Crystal	Symmetry	System	Functional	Result
Ca3Cu2Zn2Si4	Immm	-	r²SCAN	interband ε2 (0.5 eV) 23; interband ε2 (0.75 eV) 18; interband ε2 (1 eV) 21; interband ε2 (1.25 eV) 12; interband ε2 (1.5 eV) 9.7; interband ε2 (2 eV) 15
CsSrCO3F	P-6m2, No. 187	-	r²SCAN	volume 17.6 Å³/atom
C3H6BiN9O	P2_1/c, No. 14	-	r²SCAN+rVV10	elastic constant (C11) 32.9 GPa; elastic constant (C12) 14.8 GPa; elastic constant (C13) 11.3 GPa; elastic constant (C22) 31.3 GPa; elastic constant (C23) 12.0 GPa; elastic constant (C33) 44.3 GPa
InSe3	P1, No. 1	isolated sheet, thickness 1 layer	HISS	calculated band gap 2.25 eV